r2SCAN predicts that Pd₈AuSi₂ (Immm) has a ħω_p (intraband, unscreened) of 4.45 eV, a smallest principal Drude plasma energy ħω_p of 4.05 eV, a −ε_1/ε_2 at 633 nm of 0.51, an absorptance averaged over the solar spectrum in the opaque limit of 34 %, a T_lum (film thickness 10 nm) of 26 % and a hyperbolic window width of 0.00 eV. r2SCAN predicts that CaPdAuSn (F-43m) has a ħω_p (intraband, unscreened) of 6.02 eV, a ħω of the lowest plasmon of 12.14 eV, a −ε_1/ε_2 at 633 nm of 1.6, an absorptance averaged over the solar spectrum in the opaque limit of 30 %, a T_lum (film thickness 10 nm) of 40 % and a mean imaginary dielectric constant ε₂ due to interband transitions at wavelengths of 800 to 2500 nm of 30.